Calculated properties

Cd3ZnTe4 [I-42m], (001) surface by r2SCAN+rVV10 → surface energy 0.48 J/m2
PbAl2O4 [Ama2, orthorhombic], (110) slab by r²SCAN → surface energy 1.28 J/m2
Tl2ThTe3 [C2/m], (10-1) surface by r2SCAN+rVV10 → surface energy 0.40 J/m2
TiCo5 [Cmmm, orthorhombic], (100) slab, 3.5 Å thick layer by MEAM (force field) → surface energy 2.30 J/m2
Ta2NiSi2 [C2/m, monoclinic], (001) slab, 8.0 Å thick layer by MACE-MPA-0 (machine-learned potential) → surface energy 2.42 J/m2
UTeS [Pnma], (100) surface, ending in U over S by r²SCAN → surface energy 0.72 J/m2
NiBi [Cmcm], (100) surface, 3.7 Å film by GGA-PBEsol → surface energy 0.67 J/m2
K5InS4 [Pbca, orthorhombic], (210) slab by r2SCAN+rVV10 → surface energy 0.35 J/m2